Calculated properties

Ag5ScSe4 (No. 12) was studied in DFT (r2SCAN), where its ε_2^inter(0.5 eV) equals 3.1, its ε_2^inter(0.75 eV) equals 5.3, its ε_2^inter(1 eV) equals 7.1, its ε_2^inter(1.25 eV) equals 6.8, its ε_2^inter(1.5 eV) equals 6.9 and its ε_2^inter(2 eV) equals 10. Within DFT (r2SCAN), Mg5Rh6Si (No. 65) is found to have an ε_2^inter(0.5 eV) of 61, an ε_2^inter(0.75 eV) of 34, an ε_2^inter(1 eV) of 20, an ε_2^inter(1.25 eV) of 14, an ε_2^inter(1.5 eV) of 12 and an ε_2^inter(2 eV) of 15. Within DFT (r2SCAN), Ba2Zn4In3Ge (No. 115) is found to have an ε_2^inter(0.5 eV) of 79, an ε_2^inter(0.75 eV) of 36, an ε_2^inter(1 eV) of 24, an ε_2^inter(1.25 eV) of 22, an ε_2^inter(1.5 eV) of 18 and an ε_2^inter(2 eV) of 17. IrZn5 (Cmmm) was studied in DFT (r2SCAN), where its ε_2^inter(3 eV) equals 13 and its ε_2^inter(5 eV) equals 8.9. La2PdPt3As4 (No. 115) was studied in DFT (r2SCAN), where its ε_2^inter(3 eV) equals 12 and its ε_2^inter(5 eV) equals 8.5. Within DFT (r2SCAN), YPdAl4Ge2 (No. 166) is found to have an ε_2^inter(3 eV) of 16 and an ε_2^inter(5 eV) of 9.2. Within DFT (r2SCAN), Mg2PtGa3 (No. 194) is found to have an ε_2^inter(3 eV) of 17 and an ε_2^inter(5 eV) of 7.0. Within DFT (r2SCAN), HfTiN2 (No. 194) is found to have an ε_2^inter(3 eV) of 5.7 and an ε_2^inter(5 eV) of 8.7. Within DFT (r2SCAN), Ba8PtAu4 (No. 166) is found to have an ε_2^inter(0.5 eV) of 44, an ε_2^inter(0.75 eV) of 29, an ε_2^inter(1 eV) of 25, an ε_2^inter(1.25 eV) of 23, an ε_2^inter(1.5 eV) of 17 and an ε_2^inter(2 eV) of 7.2. Zr2Pd3Zn2 (No. 12) was studied in DFT (r2SCAN), where its ε_2^inter(3 eV) equals 14 and its ε_2^inter(5 eV) equals 9.5. Ba2SrPd2 (Immm) was studied in DFT (r2SCAN), where its ε_2^inter(3 eV) equals 8.2 and its ε_2^inter(5 eV) equals 2.6. Within DFT (r2SCAN), ZnIn2 (No. 140) is found to have an ε_2^inter(3 eV) of 4.5 and an ε_2^inter(5 eV) of 0.92. Within DFT (r2SCAN), CaLaAu2 (No. 225) is found to have an ε_2^inter(3 eV) of 4.2 and an ε_2^inter(5 eV) of 6.9. Within DFT (r2SCAN), BaIr12B6 (R-3m) is found to have an ε_2^inter(0.5 eV) of 82, an ε_2^inter(0.75 eV) of 47, an ε_2^inter(1 eV) of 28, an ε_2^inter(1.25 eV) of 29, an ε_2^inter(1.5 eV) of 32 and an ε_2^inter(2 eV) of 25. Within r2SCAN+rVV10, SrCaNiSi (R3m) is found to have an ε_2^inter(3 eV) of 3.8 and an ε_2^inter(5 eV) of 4.5. Ti2AlSb3 (No. 115) was studied in DFT (r2SCAN), where its ε_2^inter(0.5 eV) equals 26, its ε_2^inter(0.75 eV) equals 23, its ε_2^inter(1 eV) equals 20, its ε_2^inter(1.25 eV) equals 15, its ε_2^inter(1.5 eV) equals 15 and its ε_2^inter(2 eV) equals 22.